First-principles data

DFT (r2SCAN) predicts that Sr2La2O5 in P-3m1 has a cell volume V of 155.2 Å³ and a number of atoms in the cell of 9.
SevenNet-0 (machine-learned potential) predicts that PbZrO3 in P4mm has a unit cell volume of 76.14 Å³, a number of atoms in the cell of 5 and a volume per atom of 15.23 Å³.
DFT (PBEsol) gives BeZn4SeTe4 in Imm2 a unit cell volume of 511.3 Å³, a number of formula units Z of 2 and a volume per atom of 25.56 Å³.
hybrid DFT (HSE06) predicts that NaKTeO3 in P-3, #147 has a unit cell volume (Z = 2) of 221.5 Å³.